According to LDA, AlGa₅As₂Sb₄ in C222, #21 has a unit-cell volume of 622.1 Å³, a number of atoms in the cell of 24 and a volume per atom of 25.92 Å³.
At the r²SCAN level, HfMnNi₄Ga₂ in R3̄m, #166 shows a volume of the conventional unit cell (hexagonal axes) of 308.9 Å³, a number of atoms in the cell of 24 and a volume per atom of 12.87 Å³.